Compound & Space group & Method & γ [mJ/(mol K²)] \\
\hline
monoclinic HfTi2CrC4 & Cm & PBEsol+DMFT & 20.920 \\
CsVSe2 & C2/c & PBEsol+DMFT & 62.00 \\